Calculated properties

Rh2ZrAl in P4/mmm was studied in r²SCAN, where its aluminum electric field gradient (Vzz) equals -0.70 ×10²¹ V/m², its asymmetry parameter η of the Al EFG tensor equals 0.00, its unsigned quadrupole coupling constant (QCC) of Al equals 2.48 MHz and its highest NQR transition frequency for Al equals 0.743 MHz.
SnCa4Sb3 in P3m1, #156 was studied in r²SCAN, where its heat of formation equals -0.96 eV atom⁻¹.
Within r²SCAN+rVV10, Bi5Ba8Te in I-4, #82 is found to have a plasma frequency ωp of 1.29 eV, a root-mean-square Fermi velocity of 1.98 ×10⁵ m/s, a λ × ρ0 of 65.4 ×10⁻¹⁶ Ω m², a ħω_p,min of 1.27 eV, a largest principal value of ωp of 1.34 eV and a figure of merit ρλ along the optimal transport axis of 60.8 ×10⁻¹⁶ Ω m².
Ag(NO3)2 (silver dinitrate) in P2_1/c, #14 was studied in HSE06, where its high-frequency dielectric constant ε∞ equals 3.81, its refractive index n equals 1.95, its optical birefringence equals 0.335, its electronic zero-frequency reflectivity R(0) equals 0.104 and its αel equals 12.6 Å³ per formula unit.
ScCd2LiTe4 in I-42m, #121 was studied in mTASK, where its average electron effective mass equals 0.52 m0.
GaScCa2Te5 in Cmc2_1, #36 was studied in r²SCAN+rVV10, where its cell volume per atom equals 29.8 A^3/atom.
ordered K0.5Na0.5CuBr2 in I222, #23 was studied in r²SCAN, where its cell volume per atom equals 29.4 A^3/atom.
Al3Ni12Ti in P4/mmm, #123 was studied in r²SCAN, where its 3d-projected local density of states at the Fermi level per eV per titanium atom equals 0.23, its 3d-projected local density of states at the Fermi level per eV per nickel atom equals 0.66 and its 3p-projected local density of states at the Fermi level per eV per aluminum atom equals 0.12.
The point defect Sn_Ga (site 1 of 3) in ordered Ga0.875Al0.125As in Fmm2, #42 (1 in 21) was studied in r²SCAN, where its a-axis length equals 8.060 Å, its unit-cell parameter b equals 16.14 Å, its lattice parameter c equals 11.41 Å, its average distance from the dopant site to its 4 nearest neighbors equals 2.617 Å and its relative change in mean atomic volume equals 1.934 %.
Within r²SCAN, PdCuAl2 in Fm-3m is found to have a R(450 nm) of 56 %, a R(550 nm) of 57 %, a R(633 nm) of 54 % and a R(650 nm) of 53 %.
Within r²SCAN, m-Ni4B3 is found to have a R(450 nm) of 49 %, a R(550 nm) of 53 %, a R(633 nm) of 55 % and a R(650 nm) of 55 %.
Within r²SCAN with HSE06 band edges, the point defect N_O in collinsite (Ca2Mg(PO4)2·2H2O) (site 2i at 0.07 0.95 0.28) is found to have a number of unpaired electrons (q = +1) of 0.00, a number of unpaired electrons (q = 0) of 1 and a number of unpaired electrons (q = -1) of 0.00.
Within Boltzmann equation in r²SCAN, In9Cu3Se14 in P1, #1 (temperature: 300) is found to have a Tr(κL)/3 (r2SCAN, T = 300 K) of 1.49 W/(m K), a lowest directional κL at 300 K (r2SCAN, phonon BTE) of 1.36 W/(m K), a ratio of maximum to minimum directional lattice thermal conductivity at 300 K from the Boltzmann transport equation with the r2SCAN functional of 1.19, a r2SCAN Boltzmann-equation mean phonon linewidth relative to frequency at 300 K of 2.67 % and a Wigner coherence term as a fraction of the total lattice thermal conductivity at 300 K (r2SCAN, Boltzmann transport) of 8.26 %.
Si on B's site in BaBi2B4O10 in P21/c (site 4e at 0.22 0.58 0.33, in the growth that favours it most) was studied in r²SCAN with HSE06 band edges, where its charge-state +1 formation energy (EF at the VB maximum) equals -1.59 eV, its charge-state 0 formation energy (EF at the VB maximum) equals 1.95 eV and its charge-state -1 formation energy (EF at the VB maximum) equals 6.04 eV.
Within r²SCAN+U, harmonic, V3CrLi4O8 in R-3m, #166 is found to have a softest zone-centre optic mode frequency (r²SCAN+U, negative when imaginary) of 196 cm⁻¹, a highest Γ-point phonon frequency without LO-TO splitting (r2SCAN+U) of 597 cm⁻¹, a r2SCAN+U frequency of the lowest cell-doubling zone-boundary phonon (imaginary modes listed as negative) of 87 cm⁻¹, a r2SCAN+U most negative phonon frequency (0 if no imaginary modes) of 0 cm⁻¹, a phonon ω_max (r2SCAN+U) of 683 cm⁻¹ and a centroid of the r2SCAN+U phonon DOS of 381 cm⁻¹.
Within r²SCAN with HSE06 band edges, the point defect O_i in β-tellurium(VI) oxide is found to have a dFC (electron capture, initial charge state +2) of 1.04 eV, an average vibrational quantum for electron capture by a centre of charge +2 of 54 meV and a lower bound on the Huang–Rhys factor S for electron capture in charge state +2 of 19.2.